Formula, Space group, Functional, Unscreened Drude ħω_p [eV], Lowest bare plasma energy over all polarisations [eV], Lowest plasmon energy [eV], Solar absorptivity of the opaque material [%], VLT (10 nm film) [%], Width of the hyperbolic region [eV]
ZrCuP (zirconium copper phosphide), I4/mmm, DFT (r2SCAN), 4.46, 3.43, 18.61, 48, 26, 0.00